Calculated properties

## LaCu5Si3 (Cmcm)
DFT (r2SCAN) results
mean La Bader volume: 21.9 Å3
mean Cu Bader volume: 13.2 Å3
mean Si Bader volume: 16.2 Å3

## ZrCu4Zn8 (I4/mmm, No. 139)
DFT (r2SCAN) results
reflectance at 450 nm: 50 %
reflectance at 550 nm: 55 %
reflectance at 633 nm: 65 %
reflectance at 650 nm: 67 %

## cupric oxide (I4/m, No. 87)
r²SCAN+U results
number of electrons in occupied 3d states per Cu atom: 9.2
occupied Cu 3d band center relative to the valence band maximum: -3.74 eV
number of electrons in occupied 2p states per O atom: 5.2
occupied O 2p band center relative to the valence band maximum: -3.57 eV

## Tl3B3S10 (P-1)
DFT (r2SCAN) results
hull distance: 0.0 meV per atom
atomization energy per atom: 3.83 eV per atom
density ρ: 4.45 g/cc
formation enthalpy with spin-orbit coupling: -0.403 eV per atom

## MgMnSe2 (P-4m2, No. 115)
r²SCAN+rVV10 and HSE06 results
static k value: 7.2

## ScNiCu (Cmcm, No. 63)
DFT (r2SCAN) results
magnitude of the Ni quadrupole coupling constant: 14.9 MHz
highest-frequency Ni NQR line: 7.47 MHz
main component V_zz of the EFG tensor at Cu: 5.36 ×10²¹ V/m²
η_Q(Cu): 0.23
magnitude of the Cu quadrupole coupling constant: 28.5 MHz
highest-frequency Cu NQR line: 14.4 MHz

## ordered BeSn0.5Ge0.5As2 (I-4, No. 82), aluminum at the beryllium position (AlBe), site 2c at 0 0.5 0.25, in the growth that favours it most
r²SCAN with HSE06 band edges results
defect formation enthalpy with the Fermi energy at midgap: 0.42 eV

## ScZrZn (Cmcm, No. 63)
DFT (r2SCAN) results
DOS(E_F): 0.70 per eV per atom

## rhombohedral BaTiO3(11-20) deposited on orthorhombic Sr2SnS4(010)
r²SCAN+rVV10 with HSE06 band edges results
VBO (BaTiO3 relative to Sr2SnS4): -1.81 eV
CBO (BaTiO3 relative to Sr2SnS4): -1.73 eV

## scheelite lutetium orthovanadate
DFT (r2SCAN) results
frequency of the strongest IR mode: 744 1/cm
intensity of the strongest infrared line: 3421 km/mol
ΣI_IR: 6205 km/mol
highest polar LO phonon frequency: 915 1/cm

## Y3GaN2 (P63/mmc)
DFT (r2SCAN) results
bulk modulus B_0: 113 GPa

## Ca2LaPt (Cmcm, No. 63)
DFT (r2SCAN) results
mean Ca Bader volume: 18.8 Å3
mean La Bader volume: 46.1 Å3
mean Pt Bader volume: 44.9 Å3